| Formula | Symmetry | observed | Method | Remark | Result |
|---|---|---|---|---|---|
| monoclinic Pr2Fe2Si2C | C2/m, No. 12 | - | r²SCAN | 4f moments left out | volume dependence of the magnetic moment, ∂ln m/∂ln V 1.62; bulk modulus (K) 83.7 GPa |
| tetragonal CrPt9In2 | P4/mmm, No. 123 | - | r²SCAN | - | volume dependence of the magnetic moment, ∂ln m/∂ln V 1.03; bulk modulus (K) 224 GPa |
| orthorhombic MnRu5Al6 | Immm, No. 71 | - | r²SCAN | - | volume dependence of the magnetic moment, ∂ln m/∂ln V 0.77; bulk modulus (K) 194 GPa |
| monoclinic FeCo4Ge | C2/m, No. 12 | - | r²SCAN | - | volume dependence of the magnetic moment, ∂ln m/∂ln V 0.59; bulk modulus (K) 183 GPa |
| cubic TiCoNiIn | F-43m, No. 216 | - | r²SCAN | - | volume dependence of the magnetic moment, ∂ln m/∂ln V 0.71; bulk modulus (K) 156 GPa |
| orthorhombic CoGa2IrO8 | Cmmm, No. 65 | - | r²SCAN+U | - | volume dependence of the magnetic moment, ∂ln m/∂ln V 1.10 |
| rhombohedral Fe6Ga | R-3m, No. 166 | - | r²SCAN | - | volume dependence of the magnetic moment, ∂ln m/∂ln V 0.56; bulk modulus (K) 174 GPa |
| orthorhombic WCrB2 | Amm2, No. 38 | - | r²SCAN | - | volume dependence of the magnetic moment, ∂ln m/∂ln V 2.88; bulk modulus (K) 293 GPa |
| Fe3S | I-4 | bulk modulus 170 GPa (tetragonal, Cr3P type, 300 K, isothermal, fitted with K' = 2.6, X-ray diffraction compression) | r²SCAN | - | volume dependence of the magnetic moment, ∂ln m/∂ln V 0.37; bulk modulus (K) 133 GPa |
| orthorhombic Sc3InS | Pnma, No. 62 | - | r²SCAN | - | volume dependence of the magnetic moment, ∂ln m/∂ln V 0.52; bulk modulus (K) 79.1 GPa |
| hexagonal Zr6CoGa2H10 | P-62c, No. 190 | - | r²SCAN | - | volume dependence of the magnetic moment, ∂ln m/∂ln V 1.13; bulk modulus (K) 131 GPa |
| EuPtSb | Pnma | - | r²SCAN | - | volume dependence of the magnetic moment, ∂ln m/∂ln V 0.04; bulk modulus (K) 89.1 GPa |